{"compound": "Ba6In5N", "space_group": "R-3c", "method": "DFT (PBE)", "volume of the conventional unit cell (hexagonal axes) [Å³]": 2652, "number of formula units Z": 6}
{"compound": "Sc3HfHgB7", "space_group": "P-3m1", "method": "DFT (r2SCAN)", "volume of the conventional unit cell [Å³]": 274.8, "number of formula units Z": 2}
{"compound": "LiNaMoSe4", "space_group": "I-4", "method": "DFT-LDA", "remark": "doubtful: it relaxed to a cell whose proportions differ from the given one's by over 8%", "volume of the conventional unit cell (14 atoms) [Å³]": 388.1, "volume per atom [Å³]": 27.72}
{"compound": "Rb2VF7", "space_group": "Pmmn", "method": "PBE+U", "volume of the conventional unit cell (Z = 2) [Å³]": 367.6}
{"compound": "RbKInSb", "space_group": "P-6m2", "method": "DFT (r2SCAN)", "remark": "doubtful", "volume of the conventional unit cell [Å³]": 314.5, "number of atoms in the cell": 8}
{"compound": "Al2In2PAs2Sb", "space_group": "Pmm2", "method": "PBEsol+D3(BJ)", "volume of the conventional unit cell [Å³]": 202.3, "number of formula units Z": 1, "volume per atom [Å³]": 25.28}
{"compound": "Be4FeGe", "space_group": "F-43m", "method": "DFT (PBEsol)", "volume of the conventional unit cell (24 atoms) [Å³]": 211.2}
{"compound": "ScInAl2O6", "space_group": "P-3m1", "method": "MACE-MPA-0 (machine-learned potential)", "volume of the conventional unit cell (10 atoms) [Å³]": 109.4}
{"compound": "GaAl3Sb3As", "space_group": "Pmm2", "method": "revTPSS", "volume of the conventional unit cell [Å³]": 221.5, "number of formula units Z": 1}
{"compound": "2H-WS2", "method": "rev-vdW-DF2", "volume of the conventional unit cell (6 atoms) [Å³]": 107.9}
{"compound": "Ni15PtZn4", "space_group": "P4/mmm", "method": "DFT (r2SCAN)", "volume of the conventional unit cell [Å³]": 223.6, "number of formula units Z": 1}
{"compound": "InGa3Al2N6", "space_group": "P3m1", "method": "PET-OMat-S (machine-learned potential)", "volume of the conventional unit cell [Å³]": 144.6, "number of formula units Z": 1}
{"compound": "Cd2SiO4", "space_group": "Fddd", "method": "AM05", "volume of the conventional unit cell (56 atoms) [Å³]": 703.4, "volume per atom [Å³]": 12.56}
{"compound": "alpha-quartz GeO2", "space_group": "P3221", "method": "DFT (PBE)", "volume of the conventional unit cell [Å³]": 127.6, "number of formula units Z": 3}
{"compound": "As", "space_group": "P-3m1", "method": "r2SCAN+rVV10", "volume of the conventional unit cell [Å³]": 214.3, "number of atoms in the cell": 9, "volume per atom [Å³]": 23.81}
{"compound": "Y2MoO5(O2)", "space_group": "P21", "method": "r2SCAN+rVV10", "volume of the conventional unit cell [Å³]": 247.2, "number of formula units Z": 2}
{"compound": "P3O7", "space_group": "Cc", "method": "r2SCAN+rVV10", "volume of the conventional unit cell (Z = 8) [Å³]": 1026}
{"compound": "CaMg2P2", "space_group": "P-3m1", "method": "r2SCAN+rVV10", "volume of the conventional unit cell [Å³]": 106.5, "number of formula units Z": 1, "volume per atom [Å³]": 21.31}
{"compound": "wurtzite GaN", "space_group": "P63mc", "method": "RPBE", "volume of the conventional unit cell (4 atoms) [Å³]": 48.16}
{"compound": "TiHfCN", "space_group": "P3m1", "method": "PET-MAD-S 1.6 (machine-learned potential)", "volume of the conventional unit cell (Z = 1) [Å³]": 43.84}
{"compound": "BaCoIn3", "space_group": "Pm-3m", "method": "DFT (PBEsol)", "volume of the conventional unit cell (Z = 1) [Å³]": 123.9}
{"compound": "Ga2Te3", "space_group": "I41md", "method": "hybrid DFT (HSE06)", "volume of the conventional unit cell [Å³]": 725.2, "number of formula units Z": 4}
{"compound": "Sr2HgB2O6", "space_group": "R-3m", "method": "DFT (r2SCAN)", "volume of the conventional unit cell (hexagonal axes, Z = 3) [Å³]": 434.1, "volume per atom [Å³]": 13.16}
{"compound": "ordered Cd0.25Zn0.75S", "space_group": "Amm2", "method": "DFT (r2SCAN)", "volume of the conventional unit cell (16 atoms) [Å³]": 335.2, "volume per atom [Å³]": 20.95}
{"compound": "HfZrMoIr", "space_group": "F-43m", "method": "DFT-LDA", "volume of the conventional unit cell [Å³]": 269.6, "number of formula units Z": 4}
{"compound": "Ta9FeCoS6", "space_group": "P-6", "method": "DFT (r2SCAN)", "remark": "doubtful", "volume of the conventional unit cell [Å³]": 303.4, "number of atoms in the cell": 17}
{"compound": "BaIn2", "space_group": "Imma", "method": "hybrid DFT (HSE06)", "volume of the conventional unit cell (12 atoms) [Å³]": 391.0, "volume per atom [Å³]": 32.58}
{"compound": "ZnHfN2", "space_group": "I-42d", "method": "MS-B86bl", "volume of the conventional unit cell (Z = 4) [Å³]": 217.8, "volume per atom [Å³]": 13.61}
{"compound": "ordered Mg0.5Zn0.5Ti", "space_group": "P4mm", "method": "hybrid DFT (HSE06)", "volume of the conventional unit cell [Å³]": 69.62, "number of atoms in the cell": 4}
{"compound": "Ti2PtAuIn2", "space_group": "P-6m2", "method": "DFT-LDA", "volume of the conventional unit cell (6 atoms) [Å³]": 102.4}
{"compound": "SmInF6", "space_group": "Imma", "method": "DFT (PBE)", "volume of the conventional unit cell [Å³]": 816.6, "number of atoms in the cell": 32}
{"compound": "MoP2", "space_group": "Pa-3", "method": "SevenNet-l3i5 (machine-learned potential)", "volume of the conventional unit cell [Å³]": 211.5, "number of formula units Z": 4}